Computed values

Pb2CdSTe2 (space group P-3m1) by PET-OMAD-S (machine-learned potential) => C44 27.22 GPa, Poisson's ratio (Voigt–Reuss–Hill average) 0.317, longitudinal sound velocity vl (polycrystalline) 3.085 km s⁻¹, S-wave velocity of the polycrystalline material 1.598 km s⁻¹, Debye temperature from elastic constants 174.2 K